compound, space group, theory, result
YGaN2, P-4m2, AM05, hole mass (harmonic mean over directions) 1.380 m_e; shear modulus (Hill average) 32.10 GPa; Young's modulus (Hill average) 89.00 GPa; elastic constant C11 214.2 GPa; elastic constant C12 65.65 GPa
rock-salt GaTe, Fm-3m, "the Boltzmann equation for a metal (on r2SCAN's electron-phonon coupling, with PBEsol's spin-orbit correction)", "mean free path of electrons at 300 K in r2SCAN, with any correction for spin-orbit coupling 6.3 nm; phonon-limited resistivity at 300 K 17.70 μΩ cm; resistivity at 300 K of a square wire 8 nm wide in r2SCAN, with any correction for spin-orbit coupling 25.9 μΩ cm; Drude lifetime of the electrons at 300 K in r2SCAN, with any correction for spin-orbit coupling 4.8 fs; ratio of the highest to the lowest resistivity by direction in r2SCAN, with any correction for spin-orbit coupling 1.00; phonon-limited resistivity at 300 K along the best direction in r2SCAN, with any correction for spin-orbit coupling 17.70 μΩ cm"
NaBaCuO2, P2/c, DFT (r2SCAN), electron density of states mass 0.69 m_e; effective density of conduction states at 300 K 1.4e+19 per cm³; distance to the next conduction band 0.19 eV; hole mass 3.9 m_e; hole density of states mass 15 m_e; effective density of valence states at 300 K 1.5e+21 per cm³
SrZn, "Cmcm, No. 63", DFT (r2SCAN), elastic constant (C11) 32.7 GPa; elastic constant (C12) 21.8 GPa; elastic constant (C13) 25.5 GPa; elastic constant (C22) 29.3 GPa; elastic constant (C33) 44.6 GPa; elastic constant (C44) 11.9 GPa
Co2B, I4/mcm, vdW-DF-cx, formation energy -0.3 eV per atom
Sr3Ge5, "Cmcm, No. 63", DFT (r2SCAN), unscreened plasma energy of free electrons 2.61 eV; least unscreened plasma energy over polarisations 2.28 eV; lowest plasmon 13.00 eV; sunlight absorbed by an opaque piece 54 %; daylight through a 10 nm film 29 %; width of hyperbolic range 0.00 eV
Ba3SnBr2, "Immm, No. 71", r2SCAN+rVV10, sunlight absorbed by an opaque piece 72 %; daylight through a 10 nm film 55 %; width of hyperbolic range 0.00 eV; mean interband ε2 from 800 to 2500 nm 6.9
C22H12MnO8, "P-1, No. 2", r2SCAN+rVV10 shifted to the HSE06 gap, refractive index at long wavelengths 1.85; electronic permittivity 3.42; refractive index at 589 nm 1.91; birefringence at long wavelengths 0.469; birefringence at 589 nm 0.552; Abbe number 18